## Ca3Ge2As4 in P2_1/c, No. 14
HSE06 results
undoped Seebeck coefficient (best conducting, 600 K): -361 μV/K
undoped Seebeck coefficient (best conducting, 900 K): -370 μV/K
undoped Seebeck coefficient (second, 600 K): -122 μV/K
undoped Seebeck coefficient (second, 900 K): -32 μV/K
undoped Seebeck coefficient (third, 600 K): 558 μV/K
undoped Seebeck coefficient (third, 900 K): 263 μV/K

## AgZn2InTe4 in I-4, No. 82
HSE06+D3 results
computed band gap: 1.46 eV

## RbAu2Tl2 in C2/m, No. 12
r2SCAN results
reflectance (450 nm): 48 %
reflectance (550 nm): 47 %
reflectance (633 nm): 55 %
reflectance (650 nm): 55 %

## Ti3W in Cmcm, No. 63
r2SCAN results
volume: 16.5 Å³/atom

## Li4RhH5 in I4/mmm, No. 139
r2SCAN results
unscreened plasma energy of free electrons: 4.28 eV
least unscreened plasma energy over polarisations: 3.95 eV
lowest plasmon: 2.59 eV
width of clear window above plasmon: 0.00 eV
plasmonic quality −ε1/ε2 at 633 nm: 0.68
sunlight absorbed by an opaque piece: 52 %

## Ca2Co5C4 in Fmmm, No. 69
r2SCAN results
field gradient Vzz (Ca): -2.60 ×10²¹ V/m²
field gradient's asymmetry (Ca): 0.36
quadrupole coupling size (Ca): 2.57 MHz
highest NQR line (Ca): 0.543 MHz
field gradient Vzz (C): 0.92 ×10²¹ V/m²
field gradient's asymmetry (C): 0.34

## B-Ta2O5, carbon substituting for oxygen (CO), site 8f at 0.11 0.45 0.97
HSE06 results
transition level above valence band (+4/+2): 3.11 eV
transition level below conduction band (+4/+2): 1.60 eV

## GaN with a Be0.6Tb0.4O1.2 overlayer
dielectric-dependent PBE0 results
remark: a learned potential made the glass; 4f levels left out
computed insulator gap: 6.348 eV